First-principles data

Crystal; Space group; Method; Remark; Result
Cu4NbS4Cl; C2; r²SCAN+rVV10; -; "unit cell volume 784.0 Å³; number of formula units Z 4"
triclinic ZrTa3Si4C8; P1, No. 1; SevenNet-l3i5 (machine-learned potential); -; "cell volume V (16 atoms) 196.5 Å³; volume per atom 12.28 Å³"
Rb2VF5; Cmcm; PBE+U; -; "cell volume V (Z = 4) 619.2 Å³; volume per atom 19.35 Å³"
trigonal copper gallium selenide; P3m1, No. 156; PET-OMat-S (machine-learned potential); -; "cell volume (4 atoms) 91.66 Å³; volume per atom 22.91 Å³"
cubic HfNi3; Pm-3m, No. 221; DFT-r2SCAN; -; cell volume V (4 atoms) 50.44 Å³
monoclinic ordered Sc0.6In0.4N; C2/m, No. 12; PET-OMAD-S (machine-learned potential); -; "unit cell volume (20 atoms) 234.5 Å³; volume per atom 11.72 Å³"
tetragonal CsAl3Sb2Te2; I-4m2, No. 119; HSE06+D3; -; unit cell volume (16 atoms) 504.2 Å³
wolfram; -; SCAN+rVV10; -; "unit-cell volume 31.23 Å³; number of atoms in the cell 2"
orthorhombic PbMgSn3Se2Te3; Amm2, No. 38; DFT-r2SCAN; -; "unit cell volume 1199 Å³; number of formula units Z 4"
monoclinic ordered BeMg2Te1.5SeS0.5; Cm, No. 8; PET-OMAD-S (machine-learned potential); -; "unit-cell volume 607.5 Å³; number of atoms in the cell 24"
monoclinic In4Sn; C2/m, No. 12; DFT-PBE; -; unit cell volume (Z = 2) 272.2 Å³
triclinic Sr2Ga2Si2PN5; P1, No. 1; r²SCAN+SOC; -; "cell volume V 170.1 Å³; number of formula units Z 1"
orthorhombic Cd3SeTe2; Immm, No. 71; PET-OMAD-S (machine-learned potential); -; "unit cell volume 306.0 Å³; number of atoms in the cell 12"
pyrite palladium diselenide; -; BEEF-vdW; -; "conventional cell volume 254.9 Å³; number of atoms in the cell 12"
cubic TaTi2; Fd-3m, No. 227; DFT-PBEsol; -; cell volume (24 atoms) 403.3 Å³
monoclinic Ni2V4O9; Cc, No. 9; r²SCAN+U; -; "unit cell volume 592.2 Å³; number of atoms in the cell 60"
Ba4La2Cu7O15; Cmmm; DFT-r2SCAN; -; volume of the conventional unit cell (56 atoms) 776.2 Å³
trigonal Hf2Ti3VN6; P-3m1, No. 164; PET-MAD-S 1.6 (machine-learned potential); -; "volume of the unit cell 121.2 Å³; number of formula units Z 1"
pyrochlore silver metaantimonate; -; r²SCAN+D3; -; unit cell volume (80 atoms) 1078 Å³
InGa2AlN2As2; Pm; DFT-PBEsol; -; "conventional cell volume 137.8 Å³; number of formula units Z 1; volume per atom 17.23 Å³"
orthorhombic lithium aluminum diselenide; Pna2_1, No. 33; r²SCAN+rVV10; -; "unit cell volume 367.4 Å³; number of atoms in the cell 16"
trigonal Li2BeB; P-3m1, No. 164; DFT-PBE; -; "unit cell volume 106.5 Å³; number of formula units Z 2"
tetragonal Fr2MoOI5; I4mm, No. 107; DFT-HSE06; not the ground state; "cell volume V 818.8 Å³; number of atoms in the cell 18"
tetragonal MgAg2TiSe4; I-4, No. 82; HISS; -; "unit cell volume (16 atoms) 418.3 Å³; volume per atom 26.14 Å³"